Calculated properties

BiGaCrO₆ (space group No. 102) by r2SCAN shifted to the HSE06 gap -> refractive index at long wavelengths 2.43, electronic permittivity 5.89, refractive index at 589 nm 2.63, birefringence at long wavelengths 0.094, birefringence at 589 nm 0.111, onset of direct absorption at 1 per μm 2.47 eV
DyMoB4 (space group Pbam) by r2SCAN shifted to the HSE06 gap -> refractive index at long wavelengths 5.39, electronic permittivity 29.1, refractive index at 589 nm 3.87, birefringence at long wavelengths 0.515, birefringence at 589 nm 0.281, onset of direct absorption at 1 per μm 0.63 eV